Ca2AgAu (No. 225); r2SCAN meta-GGA; lowest ω_opt(Γ) (< 0 if imaginary): 53.07 cm^-1; αV/3 (300 K): 22.15 ppm/K; Grüneisen parameter at 300 K: 1.884; isobaric heat capacity at 300 K: 102.60 J/(mol K); S_298.15: 186.12 J/(mol K)
Rh2CuGe (No. 225); r2SCAN meta-GGA; lowest ω_opt(Γ) (< 0 if imaginary): 180.2 cm^-1; αV/3 (300 K): 10.57 ppm/K; Grüneisen parameter at 300 K: 2.384; isobaric heat capacity at 300 K: 97.16 J/(mol K); S_298.15: 130.36 J/(mol K)